Crystal & Symmetry & Functional & Total spin moment [μB/formula unit] \\
\hline
Na2PtH4 & P4/mmm & HSE06 hybrid DFT & 0.00 \\
GaCo$_{2}$Sr & R-3m, rhombohedral & r2SCAN meta-GGA & 0.00 \\
AuMnTlO$_{5}$ & Pbam, orthorhombic & r2SCAN+U & 0.00 \\
Ru$_{4}$Co$_{3}$AgO$_{12}$ & Im-3, cubic & r2SCAN meta-GGA & 0.00 \\